Calculated properties

r2SCAN with spin-orbit coupling gives hexagonal HfAl4C4 (P63mc, no. 186) (temperature: 300, doping: 20) a conductivity effective mass at an electron concentration of 10²⁰ cm⁻³ and 300 K of 0.44 m_e, a doping-optimized n-type power factor at 300 K for a 10 fs scattering time of 26.2 μW/(cm K²), a doping-optimised n-type power factor along the most favourable axis at 300 K for a 10 fs scattering time of 39.3 μW/(cm K²), a hole conductivity effective mass m*c (p = 10²⁰ cm⁻³, T = 300 K) of 2.03 m_e, a p-type power factor maximised over carrier concentration at 300 K for a 10 fs scattering time of 10.8 μW/(cm K²) and a maximum p-type power factor along the best axis at 300 K (τ = 10 fs) of 13.7 μW/(cm K²).